| Formula | Space group | Method | Remark | Result |
|---|---|---|---|---|
| tetragonal NbSiSb | P4/nmm | PET-OMat-S (machine-learned potential) | - | cell volume V 111.5 Å³; number of atoms in the cell 6; volume per atom 18.58 Å³ |
| tetragonal Au4Ga3Sb | I4/mmm | PET-OMat-S (machine-learned potential) | - | unit-cell volume (Z = 2) 338.0 Å³; volume per atom 21.13 Å³ |
| orthorhombic LiBaErS3 | Cmcm | r2SCAN | - | cell volume V 559.0 Å³; number of atoms in the cell 24 |
| tetragonal V2MoRu3 | P4/mmm | r2SCAN | - | cell volume V 82.98 Å³; number of atoms in the cell 6 |
| ZnTc2O6 | P42/mnm | r2SCAN | - | unit cell volume 194.4 Å³; number of atoms in the cell 18 |
| orthorhombic Mg3AsBi | Cmme | PET-OMat-S (machine-learned potential) | - | unit cell volume (Z = 4) 549.8 Å³ |
| MoGaSb | I4mm | PBEsol | - | cell volume (6 atoms) 101.5 Å³; volume per atom 16.92 Å³ |
| tetragonal ScPd5As | P4/mmm | SCAN+rVV10 | - | volume of the unit cell 109.8 Å³; number of atoms in the cell 7 |
| tetragonal CrVO5 | P4/n | r²SCAN+U+rVV10 | - | unit cell volume 163.4 Å³; number of atoms in the cell 14 |
| rhombohedral MgAl2Se4 | R-3m | rVV10 | - | unit cell volume (hexagonal axes) 520.5 Å³; number of formula units Z 3 |
| Tl3CuNb2Se12 | P21/c | B3LYP | it relaxed far from the starting structure | conventional cell volume (72 atoms) 2403 Å³ |
| tetragonal Ta2MoSi2 | P4/mbm | r²SCAN+SOC | - | volume of the conventional unit cell (10 atoms) 151.7 Å³ |
| hexagonal RuAl5Cu | P-6m2 | SevenNet-l3i5 (machine-learned potential) | - | cell volume 209.6 Å³; number of formula units Z 2 |
| rhombohedral BaHPO3 | R3m | r²SCAN+rVV10 | - | cell volume (hexagonal axes) 258.1 Å³; number of formula units Z 3; volume per atom 14.34 Å³ |
| rhombohedral Sr3Be3SbAs2H3 | R3 | r²SCAN-L | - | unit cell volume (hexagonal axes) 620.1 Å³; number of atoms in the cell 36 |
| CdI2-type HfSe2 | - | optB86b-vdW | - | volume of the unit cell (Z = 1) 74.56 Å³ |
| tetragonal Eu2CuN2 | I4/mmm | r2SCAN | - | unit cell volume 161.2 Å³; number of atoms in the cell 10 |
| monoclinic SrGa4O7 | C2/c | r2SCAN | - | cell volume V (Z = 4) 683.0 Å³ |
| In2GaAlN4 | R3m | PBEsol | - | volume of the unit cell (hexagonal axes, 24 atoms) 315.7 Å³; volume per atom 13.15 Å³ |
| tetragonal Mn2FeZn | P4/mmm | HISS | doubtful: it relaxed to a cell whose proportions differ from the given one's by over 8% | cell volume V 60.75 Å³; number of formula units Z 1 |
| orthorhombic NbPt2 | Immm | PBE | - | volume of the unit cell (6 atoms) 96.45 Å³ |
| monoclinic Ni2VPO7 | Cm | r2SCAN | - | unit-cell volume (22 atoms) 241.3 Å³ |
| Mg2AgGaSeS3 | Cm | HSE06 | - | unit-cell volume (Z = 2) 368.2 Å³ |
| monoclinic V4PbSiN2 | P2/m | PBEsol | - | conventional cell volume (Z = 1) 98.97 Å³ |
| tetragonal Sc4CoRu3 | I4/mmm | r2SCAN | - | unit cell volume (Z = 2) 258.7 Å³ |
| monoclinic In2Ga2AsP2Sb | P2 | PBEsol | - | unit cell volume 203.1 Å³; number of formula units Z 1 |
| monoclinic Mg2Sn3O8 | C2/m | SevenNet-l3i5 (machine-learned potential) | - | unit cell volume (Z = 2) 336.3 Å³; volume per atom 12.94 Å³ |
| fcc Ni | - | LDA | - | unit-cell volume 40.29 Å³; number of atoms in the cell 4 |
| orthorhombic Ti3O3N2 | Cmcm | PBEsol | - | cell volume V 361.0 Å³; number of atoms in the cell 32 |
| hexagonal TiAg2 | P6/mmm | PET-OMat-S (machine-learned potential) | - | volume of the conventional unit cell 51.73 Å³; number of atoms in the cell 3 |
| orthorhombic BaMgSi | Pnma | rSCAN | - | unit cell volume 335.9 Å³; number of formula units Z 4 |
| cubic In7GaP8 | F-43m | r²SCAN+rVV10 | - | volume of the conventional unit cell 1586 Å³; number of atoms in the cell 64 |